First-principles data

## V2IrB2 [Pnnm]
r2SCAN results
net spin moment: 0.00 μB per atom

## La2FeNiO6 [R-3]
LDA results
remark: doubtful: the cells may be in different spin or electronic states, so their differences needn't come from the stated change
net spin moment: 0.40 μB per atom

## K3La3UTe8 [R-3m]
r²SCAN+rVV10 results
net spin moment: 0.13 μB per atom

## FeGaF6 [R-3]
r²SCAN+U results
net spin moment: 0.00 μB per atom

## V2Mo2O11 [P1]
r²SCAN+rVV10 results
net spin moment: 0.00 μB per atom

## Mn2Co3Si [P-3m1]
r2SCAN results
net spin moment: 1.50 μB per atom

## Sr4CuZnW2O12 [P4/m]
r2SCAN results
net spin moment: 0.00 μB per atom

## BaRu2O8(110) surface [C2/m], film thickness 14.1 Å
r2SCAN results
net spin moment: 0.18 μB per atom

## CoPd, (0001)-oriented film, ~8 Å slab cut parallel to {111} of the cubic parent structure, with Ru occupying the outermost Pd sites
LDA results
net spin moment: 0.70 μB per atom

## CrV5F24 [P-1]
r²SCAN+rVV10 results
remark: the magnetic order is undecided
net spin moment: 0.10 μB per atom

## Ba2Np2O7 [Imma]
r²SCAN+U results
net spin moment: 0.36 μB per atom

## Co3Pd8 [C2/m]
PBEsol results
net spin moment: 0.80 μB per atom

## MnCo5Ni4 [Pmmm]
HSE06 results
net spin moment: 1.74 μB per atom

## Mg7MnO8 [P4/mmm], +0.5% uniaxial strain along [110]
r2SCAN results
net spin moment: 0.31 μB per atom

## V2GaGe2 [Cmce]
r2SCAN results
net spin moment: 0.00 μB per atom

## ScVSbO6 [C2/c]
r²SCAN+U results
net spin moment: 0.11 μB per atom

## V3PtN [Pm-3m]
r2SCAN results
net spin moment: 0.00 μB per atom

## Zr3VO [Cmcm]
PBEsol results
net spin moment: 0.28 μB per atom

## Ti3CrCo4Si4 [Pmc2_1]
r2SCAN results
net spin moment: 0.00 μB per atom

## Ba2CoCuN2 [Pmmm]
TASK results
net spin moment: 0.00 μB per atom

## zinc-blende CoO [F-43m]
HSE06 results
net spin moment: 0.00 μB per atom

## Ca2MnI6 [P-31m]
HSE06 results
net spin moment: 0.56 μB per atom

## RuGa2Al [P4_2/mnm]
r2SCAN results
net spin moment: 0.00 μB per atom

## GeS2F12 [Pnnm]
r²SCAN+rVV10 results
net spin moment: 0.00 μB per atom

## LaCo2Al [R-3m]
r2SCAN results
net spin moment: 0.78 μB per atom

## LiTaO3 [P2_1/c]
r2SCAN results
net spin moment: 0.00 μB per atom

## USbAs [P4/nmm]
r2SCAN results
net spin moment: 0.61 μB per atom

## AuAl2TiS5 [P3m1]
r²SCAN+rVV10 results
remark: the magnetic order is undecided
net spin moment: 0.09 μB per atom

## Fe2Rh2Pt5 [Fmmm]
r2SCAN results
net spin moment: 1.09 μB per atom

## Ti2Co2Ir2GaAl [P-4m2]
r2SCAN results
net spin moment: 0.00 μB per atom

## SrCoRuGe2(100) surface [I-4m2], film thickness 4.1 Å
r2SCAN results
net spin moment: 0.41 μB per atom

## CeY2In3 [P4/mmm]
LDA results
net spin moment: 0.10 μB per atom